Computed values

## orthorhombic MgSnP2 in #26
r2SCAN results
ΔEf: -0.40 eV/atom

## ordered Hf0.5Zr0.5O2 in #7, Ta_Hf–Y_Zr pair, alloy in an ordered configuration
PBE0 results
remark: some electrons of Ta_Hf–Y_Zr(-3) may be the host's own
(-/3-) thermodynamic transition level above the valence band edge: 5.64 eV

## CdI2-type VI2, at a temperature of 300 K
r2SCAN+U+rVV10 results
κph ∥ a: 11 W/(m K)
lattice thermal conductivity along [010]: 11 W/(m K)
c-axis phonon thermal conductivity kph: 0.97 W/(m K)

## Al4Ir3RhCo2 in Amm2
PBEsol results
DOS within ~0.2 eV of EF: 0.740 states/eV per atom

## tetragonal Y2Co3AlGe4 in #115
r2SCAN results
ΔEf: -0.51 eV/atom

## HfGeSe in P4/nmm, holes
r2SCAN + spin-orbit coupling results
remark: The undoped crystal's own electrons and holes change the coefficient by 10 μV/K or more up to 10²⁰ per cm³ at 300 K, up to 10²¹ at 600 K and up to 10²¹ at 900 K, and the second set's often at heavier doping and lower temperature too. Those values hang on the overlap, and on giving electrons and holes the same relaxation time. r2SCAN can close a real gap. HSE06 gives these bands no gap
Seebeck coefficient at 600 K and a carrier concentration of 1e+18 cm⁻³: 20 μV K⁻¹
Seebeck coefficient at 600 K and a carrier concentration of 1e+19 cm⁻³: 22 μV K⁻¹
Seebeck coefficient at 600 K and a carrier concentration of 1e+20 cm⁻³: 38 μV K⁻¹
Seebeck coefficient at 600 K and a carrier concentration of 1e+21 cm⁻³: 64 μV K⁻¹

## monoclinic Sr2AuAs2 in #12
HSE06 results
computed E_gap: 0.00 eV

## SrYAuSe3 in P21/m, holes
r2SCAN + spin-orbit coupling results
remark: The undoped crystal's own electrons and holes change the coefficient by 10 μV/K or more up to 10¹⁹ per cm³ at 600 K and up to 10¹⁹ at 900 K, and the second set's often at heavier doping and lower temperature too. Those values, of which some even have their sign reversed, hang on the gap, and on giving electrons and holes the same relaxation time. r2SCAN usually makes a gap too narrow. HSE06 gives these bands a gap of 0.91 eV
Seebeck coefficient at 900 K and a carrier concentration of 1e+18 cm⁻³: -94 μV K⁻¹
Seebeck coefficient at 900 K and a carrier concentration of 1e+19 cm⁻³: 86 μV K⁻¹
Seebeck coefficient at 900 K and a carrier concentration of 1e+20 cm⁻³: 230 μV K⁻¹
Seebeck coefficient at 900 K and a carrier concentration of 1e+21 cm⁻³: 55 μV K⁻¹

## trigonal MnScInF6 in #149
r2SCAN+U and HSE06 results
single-crystal elastic constant C11: 71.4 GPa
single-crystal elastic constant C12: 46.6 GPa
single-crystal elastic constant C13: 23.0 GPa
single-crystal elastic constant C33: 26.5 GPa
single-crystal elastic constant C44: 9.3 GPa
single-crystal elastic constant C15: -3.5 GPa

## C12H13ClN2O4 in P21
r2SCAN+rVV10 shifted to the HSE06 gap results
refractive index at 589 nm in a direction 39° from the a axis: 1.60
refractive index along the b axis at 589 nm: 1.81
589 nm refractive index for polarization 45° off the c-axis: 2.01

## orthorhombic SrZr4N6 in #63
r2SCAN results
single-crystal elastic constant C11: 419 GPa
single-crystal elastic constant C12: 86.7 GPa
single-crystal elastic constant C13: 99.5 GPa
single-crystal elastic constant C22: 376 GPa
single-crystal elastic constant C23: 127 GPa
single-crystal elastic constant C33: 269 GPa

## tetragonal MgPd15In4 in #123
r2SCAN results
PDOS(EF) of palladium 4d orbitals per eV per atom of Pd: 0.79
PDOS(EF) of indium 5s orbitals per eV per atom of In: 0.20
PDOS(EF) of indium 5p orbitals per eV per atom of In: 0.16

## orthorhombic PdTiO4 in #65
r2SCAN results
arithmetic mean of the phonon frequencies: 397 cm^-1
Debye characteristic temperature from the first moment of the phonon spectrum: 761 K
largest frequency gap in the phonon band structure: 0 cm^-1
E_ZPE: 73.8 meV per atom
constant-volume specific heat capacity at 298 K: 0.500 J/g·K

## BaLaAlO4 in P212121
HSE06 results
computed minimum direct energy gap: 6.12 eV

## zinc-blende GaSb in #216, (100) slab, terminated by a half-occupied layer of Ga over Sb, from the bulk band edges
r2SCAN+rVV10 results
conduction band minimum below the vacuum level: 3.92 eV
experiment: GaSb (cubic, F-43m): surface electron affinity 4.06 eV (300 K)

## orthorhombic Rb4P21I in #63, (110) slab, terminated by a half-occupied layer of P over I, from the bulk band edges
r2SCAN+rVV10 results
conduction band minimum below the vacuum level: 3.51 eV